r2SCAN+rVV10 gives CeEuP2 (R-3m) a bare conduction-electron plasma energy Ep of 0.71 eV, a lowest principal unscreened plasma frequency of 0.55 eV, an energy of the lowest plasmon mode of 11.32 eV, a solar absorptance αs (opaque) of 61 %, a daylight transmittance of a 10 nm film of 35 % and a hyperbolic bandwidth of 0.00 eV.
r2SCAN meta-GGA gives RuGa6 (Cmcm) a bare conduction-electron plasma energy Ep of 3.22 eV, a lowest principal unscreened plasma frequency of 2.45 eV, an energy of the lowest plasmon mode of 14.98 eV, a solar absorptance αs (opaque) of 38 %, a daylight transmittance of a 10 nm film of 11 % and a hyperbolic bandwidth of 0.00 eV.
r2SCAN meta-GGA predicts that Ni3PdSi4 (#11) has a bare conduction-electron plasma energy Ep of 5.05 eV, a lowest principal unscreened plasma frequency of 4.42 eV, an energy of the lowest plasmon mode of 20.62 eV, a solar absorptance αs (opaque) of 46 %, a daylight transmittance of a 10 nm film of 23 % and a hyperbolic bandwidth of 0.00 eV.
r2SCAN meta-GGA gives tricopper arsenide (#59) a bare conduction-electron plasma energy Ep of 3.64 eV, a lowest principal unscreened plasma frequency of 3.23 eV, an energy of the lowest plasmon mode of 17.12 eV, a plasmonic quality factor −ε1/ε2 at 633 nm of 0.02, a solar absorptance αs (opaque) of 39 % and a daylight transmittance of a 10 nm film of 15 %.
r2SCAN meta-GGA gives Pd3AuB (Pm-3m) a bare conduction-electron plasma energy Ep of 2.77 eV, an energy of the lowest plasmon mode of 22.97 eV, a plasmonic quality factor −ε1/ε2 at 633 nm of 0.30, a solar absorptance αs (opaque) of 38 %, a daylight transmittance of a 10 nm film of 23 % and an average interband dielectric loss factor ε″ over the 800–2500 nm band of 50.
r2SCAN meta-GGA predicts that CaPt6Ga12 (#166) has a bare conduction-electron plasma energy Ep of 2.27 eV, an energy of the lowest plasmon mode of 15.34 eV, a solar absorptance αs (opaque) of 42 %, a daylight transmittance of a 10 nm film of 15 %, a hyperbolic bandwidth of 0.00 eV and an average interband dielectric loss factor ε″ over the 800–2500 nm band of 33.
r2SCAN meta-GGA gives SrAlSn3 (#12) a bare conduction-electron plasma energy Ep of 4.49 eV, a lowest principal unscreened plasma frequency of 2.28 eV, an energy of the lowest plasmon mode of 12.35 eV, a plasmonic quality factor −ε1/ε2 at 633 nm of 0.18, a solar absorptance αs (opaque) of 34 % and a daylight transmittance of a 10 nm film of 19 %.
r2SCAN meta-GGA predicts that TaW2 (#69) has a bare conduction-electron plasma energy Ep of 7.07 eV, a lowest principal unscreened plasma frequency of 6.83 eV, a plasmonic quality factor −ε1/ε2 at 633 nm of 0.14, a solar absorptance αs (opaque) of 36 %, a daylight transmittance of a 10 nm film of 21 % and a hyperbolic bandwidth of 0.00 eV.
r2SCAN meta-GGA predicts that Fe2Al (#141) has a bare conduction-electron plasma energy Ep of 4.55 eV, a lowest principal unscreened plasma frequency of 3.61 eV, an energy of the lowest plasmon mode of 18.56 eV, a plasmonic quality factor −ε1/ε2 at 633 nm of 0.37, a solar absorptance αs (opaque) of 37 % and a daylight transmittance of a 10 nm film of 28 %.
r2SCAN meta-GGA predicts that TaV2Rh (#131) has a bare conduction-electron plasma energy Ep of 3.49 eV, a lowest principal unscreened plasma frequency of 3.43 eV, an energy of the lowest plasmon mode of 10.57 eV, a plasmonic quality factor −ε1/ε2 at 633 nm of 0.22, a solar absorptance αs (opaque) of 33 % and a daylight transmittance of a 10 nm film of 12 %.
r2SCAN+rVV10 gives BiPdTe (P213) a bare conduction-electron plasma energy Ep of 3.52 eV, an energy of the lowest plasmon mode of 17.22 eV, a solar absorptance αs (opaque) of 42 %, a daylight transmittance of a 10 nm film of 19 % and an average interband dielectric loss factor ε″ over the 800–2500 nm band of 35.
r2SCAN meta-GGA predicts that ordered Ta0.2Nb0.8Rh (#123) has a bare conduction-electron plasma energy Ep of 7.18 eV, a lowest principal unscreened plasma frequency of 6.87 eV, an energy of the lowest plasmon mode of 9.95 eV, a solar absorptance αs (opaque) of 34 %, a daylight transmittance of a 10 nm film of 12 % and a hyperbolic bandwidth of 0.00 eV.